{"formula": "BaSrCr4O8", "sg": "P-31m, trigonal", "xc": "HSE", "remark": "another spin order may be lower", "magnetic moment [μB per formula unit]": 12.00}
{"formula": "KSrTa2O6", "sg": "P4/mmm, tetragonal", "xc": "r²SCAN", "magnetic moment [μB per formula unit]": 0.00}
{"formula": "Mg4Te2SeS", "sg": "I-42m, tetragonal", "xc": "r²SCAN+rVV10", "magnetic moment [μB per formula unit]": 0.00}
{"formula": "FeRu2Co2Pt4", "sg": "Cm, monoclinic", "xc": "GGA-PBEsol", "remark": "another spin order may be lower", "magnetic moment [μB per formula unit]": 6.10}
{"formula": "LaCeCuO4", "sg": "P3m1", "xc": "r²SCAN+U", "magnetic moment [μB per formula unit]": 0.00}
{"formula": "beta-Ni(OH)2", "xc": "r²SCAN+U+rVV10", "magnetic moment [μB per formula unit]": 0.00}
{"formula": "Hf3Os2Pd2", "sg": "I4/mmm", "xc": "GGA-PBEsol", "magnetic moment [μB per formula unit]": 0.00}
{"formula": "Y3Fe2Ga3O12 garnet", "xc": "r²SCAN", "magnetic moment [μB per formula unit]": 0.00}
{"formula": "La2BeSi5", "sg": "Amm2, orthorhombic", "xc": "r²SCAN+rVV10", "magnetic moment [μB per formula unit]": 0.00}
{"formula": "Tl2LuYO4", "sg": "P3m1, trigonal", "xc": "HSE06+D3", "magnetic moment [μB per formula unit]": 0.00}
{"formula": "Fe4CoNi3", "sg": "I4/mmm, tetragonal", "xc": "PW91", "remark": "another spin order may be lower", "magnetic moment [μB per formula unit]": 13.08}
{"formula": "Cu2MnO5", "sg": "Cc, monoclinic", "xc": "r²SCAN+U", "magnetic moment [μB per formula unit]": 0.00}